Simulation summary

TaMoO₄ (tantalum molybdenum oxide) in Cmmm / DFT-r2SCAN / mean-field estimate of the ordering temperature 501 K / θ_CW -577 K / energy width of the spin-wave spectrum 108 meV / speed of the fastest magnons 51 km/s / minimum spin-wave velocity 7.2 km/s
BaYInO4 in P21/c / DFT-r2SCAN / electron density-of-states effective mass 0.38 m_0 / N_C (300 K) 5.9e+18 cm^-3 / energy difference between the first and second conduction bands 1.81 eV / hole effective mass 1.4 m_0 / density-of-states mass m_d* for holes 3.2 m_0 / effective density of states in the valence band at 300 K 1.4e+20 cm^-3
L12 Pt₃Ti in Pm-3m, uniaxial strain ε = -2% along [111] / DFT-HSE06 / DOS near E_F (about ±0.2 eV) 0.208 states/eV per atom / mean magnitude of the group velocity on the Fermi surface 3.662 10⁵ m/s / energy difference ΔE with respect to the unstrained lattice 7.610 meV/atom / uniaxial stress (+ tensile, − compressive) -8.182 GPa
MnGa₂Se₄ (manganese gallium selenide) in I-4, gap: HSE06, wavelength: 589, thickness: 500 / DFT-r2SCAN / calculated Kane energy parameter of the lowest vertical band-to-band transition 1.81 eV
Y₄AsTe₂Se in P2/m / r²SCAN+rVV10 / wavelength of the reflectance dip 470 nm / reflectance R(λ_dip) 21 %
Ga2O3, Li migration by the interstitial mechanism, β-phase, charge +1 / CCSD(T) embedded in RPA+ (remark: this method missed its lab check) / activation energy for migration along [0 1 0] 0.35 eV
Te2Se in R3m / r²SCAN+rVV10 / volume per atom 31.0 Å3/atom
Al₄SnO₇ (aluminum tin oxide) in Pmn2₁, V(O), 4b site (0.15, 0.2, 0.66), under growth conditions most favorable to the defect / r²SCAN with HSE06 band edges (remark: further charges may be stable) / charge-state +2 formation energy (E_F at the VB maximum) -2.25 eV / charge-state 0 formation energy (E_F at the VB maximum) 3.05 eV
Ti₃₀Cu₂₀Ni₂₀Nb₁₅Zr₁₅ glass / DFT-r2SCAN (remark: a learned potential made the glass) / mass density (ρ) 7.02 g cm⁻³
α-quartz GeO₂, Clᵢ diffusion, q = +1 / RPA+ on HSE06's orbitals (remark: this method missed its lab check) / activation energy for migration along [0 0 1] 0.90 eV
C23H32N4 in P1 / r²SCAN+rVV10 shifted to the HSE06 gap / photon energy at which the direct absorption coefficient reaches 1 μm⁻¹ 3.27 eV / calculated absorption edge offset above E_g 0.03 eV / photon energy at which the direct absorption coefficient reaches 10 μm⁻¹ 3.88 eV / direct optical absorption coefficient α at λ = 589 nm 0.00 per μm / ideal solar cell efficiency for a 0.5 μm thick absorber with direct absorption only 2.1 %
Nb3B3C in Cmcm, neutral Nb vacancy, site 4c at 0 0.05 0.25, Nb-rich / DFT-r2SCAN / formation energy of the unrelaxed defect 3.55 eV / net magnetic moment change Δμ 0.0 μ_B